With r2SCAN+rVV10 with HSE06 band edges, we obtain for Sᵢ in DyPSe₃S [P1̄, triclinic] (growth conditions most conducive to defect formation) a defect formation energy at mid-gap of 0.87 eV.

With r2SCAN with HSE06 band edges, we obtain for P on Ga's site in Ga3AlP4 [P-43m] (in the growth that favours it most) a defect formation energy at mid-gap of 1.90 eV.

Calculations on O(Cl) in C₁₃H₁₁ClCuN₃ [Cmc2₁, orthorhombic] (μi fixed by the host's decomposition phases) with r2SCAN+rVV10 with HSE06 band edges (remark: further charges may be stable) yield a defect formation energy at mid-gap of 0.88 eV.

Calculations on v(V) in Ca₂VO₄Cl [Pbcm, orthorhombic] (growth conditions most conducive to defect formation) with r2SCAN with HSE06 band edges (remark: further charges may be stable) yield a defect formation energy at mid-gap of 4.79 eV.

Calculations on Pt vacancy in PtSnTe [Pca21] (in the growth that favours it most) with r2SCAN with HSE06 band edges yield a defect formation energy at mid-gap of 1.96 eV.

With r2SCAN with HSE06 band edges, we obtain for Zn(Ag) in AgZn₃InS₅ [P1, triclinic] (lattice site 1a (0.5 0.52 0.6), growth environment most favourable for its incorporation) a defect formation energy at mid-gap of 0.12 eV.

With r2SCAN with HSE06 band edges, we obtain for Zn(Ga) in AgMg₂GaS₄ [I4̄2m, tetragonal] (growth conditions most conducive to defect formation) (remark: further charges may be stable) a defect formation energy at mid-gap of 0.33 eV.

Calculations on Te vacancy in Cd3BeTe4 [I-42m] (in the growth that favours it most) with r2SCAN+rVV10 with HSE06 band edges yield a defect formation energy at mid-gap of 1.64 eV.

Calculations on Hᵢ in La₃CoWO₆S₃ [P6₃/m, hexagonal] (growth conditions most conducive to defect formation) with r2SCAN with HSE06 band edges (remark: further charges may be stable) yield a defect formation energy at mid-gap of 1.34 eV.

With r2SCAN+rVV10 with HSE06 band edges, we obtain for Ge(In) in In₂GeSe [I4̄2d, tetragonal] (growth conditions most conducive to defect formation) a defect formation energy at mid-gap of 0.63 eV.

Calculations on Si(Ga) in ordered In₀.₂₅Ga₁.₇₅O₃ [P1̄, triclinic] (2i site at (0.42, 0.41, 0.79), under the growth conditions most favorable for the defect) with r2SCAN with HSE06 band edges yield a defect formation energy at mid-gap of -1.00 eV.

Calculations on V(C) in CH₁₀AlFN₂O₆P₂ [Cmcm, orthorhombic] (μi fixed by the host's decomposition phases) with r2SCAN+rVV10 with HSE06 band edges (remark: further charges may be stable) yield a defect formation energy at mid-gap of 2.16 eV.

With r2SCAN with HSE06 band edges, we obtain for Zn(Ga) in CuMg₂GaS₄ [I4̄2m, tetragonal] (growth conditions most conducive to defect formation) (remark: further charges may be stable) a defect formation energy at mid-gap of 0.15 eV.

Calculations on F on Se's site in SiSe2 [P21/c] (site 4e at 0.28 0.03 0.62, in the growth that favours it most) with r2SCAN+rVV10 with HSE06 band edges yield a defect formation energy at mid-gap of 1.51 eV.

With r2SCAN+rVV10 with HSE06 band edges, we obtain for P(N) in C₁₁H₁₀Cu₂I₂N₂S [P1̄, triclinic] (Wyckoff 2i, x = 0.13, y = 0.42, z = 0.38, at equilibrium with the decomposition phases) a defect formation energy at mid-gap of -0.02 eV.

Calculations on Al(Be) in Cu₂BeSiTe₄ [I4̄2m, tetragonal] (growth conditions most conducive to defect formation) with r2SCAN+rVV10 with HSE06 band edges (remark: further charges may be stable) yield a defect formation energy at mid-gap of 0.60 eV.

Calculations on Pᵢ in LiBeP [P4/nmm, tetragonal] (growth conditions most conducive to defect formation) with r2SCAN with HSE06 band edges yield a defect formation energy at mid-gap of 3.34 eV.

With r2SCAN+rVV10 with HSE06 band edges, we obtain for Coᵢ in 2H-WSe₂ [P6₃/mmc, hexagonal] (growth conditions most conducive to defect formation) a defect formation energy at mid-gap of 2.13 eV.

Calculations on Ho(Mg) in CsMgH₃ [R3̄m, rhombohedral] (Wyckoff position 6c at (0, 0, 0.38), chemical potentials set by the host's decomposition phases) with r2SCAN with HSE06 band edges (remark: further charges may be stable) yield a defect formation energy at mid-gap of 0.76 eV.

With r2SCAN with HSE06 band edges, we obtain for Zn vacancy in Zn8Se7S [F-43m] (site 16e at 0.62 0.62 0.62, in the growth that favours it most) a defect formation energy at mid-gap of 1.01 eV.

Calculations on P on As's site in BeSiAsP [Cc] (in the growth that favours it most) with r2SCAN with HSE06 band edges yield a defect formation energy at mid-gap of -0.03 eV.

Calculations on N(S) in ordered SiSe₀.₅S₁.₅ [Cm, monoclinic] (lattice site 2a (0.62 0 0.32), growth environment most favourable for its incorporation) with r2SCAN+rVV10 with HSE06 band edges (remark: further charges may be stable) yield a defect formation energy at mid-gap of 2.29 eV.

Calculations on F(O) in Sm₂O₂(CN₂) [P3̄m1, trigonal] (growth conditions most conducive to defect formation) with r2SCAN with HSE06 band edges yield a defect formation energy at mid-gap of -0.24 eV.

Calculations on Mg(Al) in AgZn₂AlTe₄ [I4̄2m, tetragonal] (growth conditions most conducive to defect formation) with r2SCAN+rVV10 with HSE06 band edges yield a defect formation energy at mid-gap of 0.11 eV.

With r2SCAN+rVV10 with HSE06 band edges, we obtain for V(Cd) in Ag₂CdSnSe₃S [Cm, monoclinic] (growth conditions most conducive to defect formation) a defect formation energy at mid-gap of 1.42 eV.

With r2SCAN with HSE06 band edges, we obtain for V(Si) in benitoite-type BaSi₄O₉ (Wyckoff site 6k, x = 0.45, y = 0.03, z = 0.25, growth conditions minimizing the defect formation energy) a defect formation energy at mid-gap of 4.65 eV.

Calculations on Si(N) in MgNH [P6/m, hexagonal] (site 6k, fractional coordinates 0.08, 0.35, 0.5, μi from the compound's decomposition phase equilibrium) with r2SCAN with HSE06 band edges (remark: further charges may be stable) yield a defect formation energy at mid-gap of 5.71 eV.

Calculations on N(O) in CaO (growth conditions most conducive to defect formation) with r2SCAN with HSE06 band edges yield a defect formation energy at mid-gap of 0.98 eV.

With r2SCAN with HSE06 band edges, we obtain for Mgᵢ in Mg₃Al₁₄O₂₄ [Cm, monoclinic] (growth conditions most conducive to defect formation) a defect formation energy at mid-gap of -2.28 eV.

With r2SCAN+rVV10 with HSE06 band edges, we obtain for O on Te's site in wurtzite MgTe [P63mc] (in the growth that favours it most) a defect formation energy at mid-gap of 2.12 eV.

With r2SCAN+rVV10 with HSE06 band edges, we obtain for Fe(Ga) in GaAlTe₃ [Cc, monoclinic] (growth conditions most conducive to defect formation) a defect formation energy at mid-gap of 0.39 eV.

With r2SCAN with HSE06 band edges, we obtain for Zr on Ho's site in TbHo3S6 [P21/m] (site 2e at 0.16 0.25 0.58, in the growth that favours it most) a defect formation energy at mid-gap of -0.57 eV.